Calculated properties

Ba₂Rh₂In₃ (No. 12) by DFT-r2SCAN => energy above the ground-state hull 12 meV/atom, cohesive energy Ec 3.71 eV/atom, density of states at the Fermi level 0.42 per eV per atom, bare Sommerfeld coefficient 6.93 mJ/(mol K²), calculated density 7.40 g/cm³
Ba₂Au₂Sb (No. 12) by r2SCAN+rVV10 => energy above the ground-state hull 108 meV/atom, cohesive energy Ec 3.86 eV/atom, density of states at the Fermi level 0.39 per eV per atom, bare Sommerfeld coefficient 4.55 mJ/(mol K²), calculated density 8.13 g/cm³, formation energy per atom including spin-orbit coupling -0.881 eV/atom
Hg₄CdTeSe₄ (No. 119) by r2SCAN+rVV10 => energy above the ground-state hull 23 meV/atom, cohesive energy Ec 2.07 eV/atom, density of states at the Fermi level 0.006 per eV per atom, bare Sommerfeld coefficient 0.14 mJ/(mol K²), calculated density 7.52 g/cm³, formation energy per atom including spin-orbit coupling -0.318 eV/atom
SrPt2Al3 (C2/m) by DFT-r2SCAN => energy above the ground-state hull 43 meV/atom, cohesive energy Ec 4.95 eV/atom, density of states at the Fermi level 0.32 per eV per atom, bare Sommerfeld coefficient 4.56 mJ/(mol K²), calculated density 8.10 g/cm³, formation energy per atom including spin-orbit coupling -0.949 eV/atom
Sr₂Ag₃In₂ (No. 63) by DFT-r2SCAN => energy above the ground-state hull 39 meV/atom, cohesive energy Ec 2.79 eV/atom, density of states at the Fermi level 0.40 per eV per atom, bare Sommerfeld coefficient 6.58 mJ/(mol K²), calculated density 6.49 g/cm³
VMoCrMn (No. 216) by DFT-r2SCAN => energy above the ground-state hull 148 meV/atom, cohesive energy Ec 4.22 eV/atom, density of states at the Fermi level 0.64 per eV per atom, bare Sommerfeld coefficient 6.08 mJ/(mol K²), calculated density 8.02 g/cm³
Hf₃Zr₂Sn₂ (No. 12) by DFT-r2SCAN => energy above the ground-state hull 94 meV/atom, cohesive energy Ec 5.62 eV/atom, density of states at the Fermi level 0.72 per eV per atom, bare Sommerfeld coefficient 11.97 mJ/(mol K²), calculated density 10.24 g/cm³, formation energy per atom including spin-orbit coupling -0.337 eV/atom
IrIn₂ (No. 70) by DFT-r2SCAN => energy above the ground-state hull 29 meV/atom, cohesive energy Ec 4.23 eV/atom, density of states at the Fermi level 0.49 per eV per atom, bare Sommerfeld coefficient 3.48 mJ/(mol K²), calculated density 11.69 g/cm³, formation energy per atom including spin-orbit coupling -0.241 eV/atom
TaNiRhZn (No. 216) by DFT-r2SCAN => energy above the ground-state hull 84 meV/atom, cohesive energy Ec 5.26 eV/atom, density of states at the Fermi level 0.21 per eV per atom, bare Sommerfeld coefficient 2.00 mJ/(mol K²), calculated density 12.22 g/cm³, formation energy per atom including spin-orbit coupling -0.385 eV/atom
TaW₇ (No. 123) by DFT-r2SCAN => energy above the ground-state hull 2 meV/atom, cohesive energy Ec 8.02 eV/atom, density of states at the Fermi level 0.31 per eV per atom, bare Sommerfeld coefficient 5.92 mJ/(mol K²), calculated density 18.9 g/cm³, formation energy per atom including spin-orbit coupling -0.055 eV/atom
Sc₄Se₂S (No. 65) by DFT-r2SCAN => energy above the ground-state hull 96 meV/atom, cohesive energy Ec 5.03 eV/atom, density of states at the Fermi level 0.47 per eV per atom, bare Sommerfeld coefficient 7.70 mJ/(mol K²), calculated density 4.14 g/cm³
ZnGa2Al4 (P21/m) by DFT-r2SCAN => energy above the ground-state hull 116 meV/atom, cohesive energy Ec 2.96 eV/atom, density of states at the Fermi level 0.37 per eV per atom, bare Sommerfeld coefficient 6.02 mJ/(mol K²), calculated density 4.42 g/cm³
PaOBr2 (R3m) by r2SCAN+rVV10 => energy above the ground-state hull 0.0 meV/atom, cohesive energy Ec 5.72 eV/atom, density of states at the Fermi level 0.05 per eV per atom, bare Sommerfeld coefficient 0.44 mJ/(mol K²), calculated density 7.14 g/cm³, formation energy per atom including spin-orbit coupling -2.562 eV/atom
Mg₃Pd₂AgIn₃ (No. 189) by DFT-r2SCAN => energy above the ground-state hull 36 meV/atom, cohesive energy Ec 2.99 eV/atom, density of states at the Fermi level 0.31 per eV per atom, bare Sommerfeld coefficient 6.57 mJ/(mol K²), calculated density 7.13 g/cm³
ScZr₄Cu (No. 123) by DFT-r2SCAN => energy above the ground-state hull 67 meV/atom, cohesive energy Ec 5.14 eV/atom, density of states at the Fermi level 0.99 per eV per atom, bare Sommerfeld coefficient 13.92 mJ/(mol K²), calculated density 6.07 g/cm³
Y2Pd3PtGa4 (P-4m2) by DFT-r2SCAN => energy above the ground-state hull 42 meV/atom, cohesive energy Ec 4.64 eV/atom, density of states at the Fermi level 0.58 per eV per atom, bare Sommerfeld coefficient 13.6 mJ/(mol K²), calculated density 8.85 g/cm³, formation energy per atom including spin-orbit coupling -0.876 eV/atom